We ran a thermal average over PBEsol's bands (fitted to HSE06's) on defect chalcopyrite cadmium thiogallate [I4̄, no. 82] and found that its electron conductivity mass m*_c from the HSE06 band structure is 0.247 m₀.